Computed values

the a-Al2O3–CaSr interface was studied in DFT (r2SCAN) (remark: a learned potential made the glass; this method failed a lab check: effective work function on HfO₂), where its effective work function equals 3.278 eV.